Computed values

Q: What does r²SCAN with HSE06 band edges give for Ru on Sn's site in rutile SnO2 (P42/mnm)?
A: The transition level above valence band (+2/+1) is 0.41 eV, the transition level below conduction band (+2/+1) is 2.43 eV, the transition level above valence band (+1/0) is 1.69 eV and the transition level below conduction band (+1/0) is 1.15 eV.

Task: estimate the r²SCAN with HSE06 band edges result for a vacancy on the oxygen sublattice in double perovskite Sr2SmSbO6 (site 4e at 0.18 0.03 0.27) (remark: further charges may be stable; 4f levels left out).
Answer: transition level above valence band (+2/+1) 2.80 eV, transition level below conduction band (+2/+1) 2.83 eV, transition level above valence band (+1/0) 2.84 eV and transition level below conduction band (+1/0) 2.79 eV

Task: estimate the r²SCAN with HSE06 band edges result for a tin dopant on an indium site in orthorhombic YMgInS4 (Imma).
Answer: transition level above valence band (+1/0) 1.70 eV and transition level below conduction band (+1/0) 0.02 eV

Q: What does r²SCAN with HSE06 band edges give for a silicon dopant on an oxygen site in cubic Sc2O3 (Ia-3) (remark: further charges may be stable)?
A: The transition level above valence band (-1/-2) is 4.85 eV and the transition level below conduction band (-1/-2) is 0.84 eV.